DFT results

1. Rb₄Pd₃Br₁₀ in I4/mmm: HSE06 largest magnitude of the magnetisation integrated over one Pd-centred atomic sphere 0.85 Bohr magnetons
2. Ba2UF8 in I4/mmm: HSE06 largest magnitude of the magnetisation integrated over one U-centred atomic sphere 1.71 Bohr magnetons
3. Ag₃P₂S₈ in P3̄m1: HSE06 largest magnitude of the magnetisation integrated over one Ag-centred atomic sphere 0.27 Bohr magnetons, largest magnitude of the magnetisation integrated over one S-centred atomic sphere 0.20 Bohr magnetons
4. MgGe₂VO₆ in P2₁/c: HSE06 largest magnitude of the magnetisation integrated over one V-centred atomic sphere 2.20 Bohr magnetons